r²SCAN+rVV10 predicts that Gd(NO3)(OH)2 in No. 4 has an electron effective mass m* of 12.00 m_e.
PBEsol predicts that Mg2Al3InO8 in Cm has an electron effective mass m* of 0.39 m_e.
r²SCAN predicts that LaYSb2O8 in No. 82 has an electron effective mass m* of 0.47 m_e.
r²SCAN predicts that Pb2AlTaO6 in No. 25 (remark: doubtful) has an electron effective mass m* of 0.44 m_e.